First-principles data

compound; symmetry; theory; remark; result
a-Al0.75Si0.16Y0.09O0.807N0.516; -; r²SCAN+rVV10; a learned potential made the glass; "volumetric mass density 3.286 g/cm³; modulus of elasticity 173.904 GPa; avg. CN of cations 4.388; mean bond length ⟨d⟩ 1.886 angstrom; E_form -2.447 eV per atom"
CdSiAsP; I212121; r²SCAN+rVV10; -; "ρ_calc 4.58 g/cm³; energy relative to competing phases 6 meV per atom; cohesive energy Ec 3.42 eV per atom"
a-Ge39Te34S27 (at.%); -; r²SCAN+rVV10; a learned potential made the glass; "volumetric mass density 4.521 g/cm³; modulus of elasticity 23.678 GPa; CN_avg 2.743; mean bond length ⟨d⟩ 2.480 angstrom; E_form -0.081 eV per atom"
Hf3CrCo8; R3m, No. 160; r2SCAN meta-GGA; -; ρ_calc 11 g/cm³